Calculated properties

We ran r²SCAN on CdBe2Se3 (Fdd2) and found that its G is 35.1 GPa, its modulus of elasticity is 89.7 GPa, its Poisson ratio (ν) is 0.28, its density is 4.96 g/cc, its bulk modulus −V(∂P/∂V) is 67.3 GPa and its elastic anisotropy index Aᵁ is 0.51.

When C12H10Dy2O16 (P-1) is calculated with r2SCAN+rVV10, the G is 23.4 GPa, the modulus of elasticity is 60.6 GPa, the Poisson ratio (ν) is 0.29, the density is 3.12 g/cc, the bulk modulus −V(∂P/∂V) is 36.4 GPa and the elastic anisotropy index Aᵁ is 4.5.

We ran r²SCAN on HfRhIn (P-62m) and found that its G is 43.3 GPa, its modulus of elasticity is 119 GPa, its Poisson ratio (ν) is 0.37, its density is 11.9 g/cc and its bulk modulus −V(∂P/∂V) is 150 GPa.

When Sc6Sn2O (Fm-3m) is calculated with r2SCAN+rVV10, the G is 47 GPa and the modulus of elasticity is 120 GPa.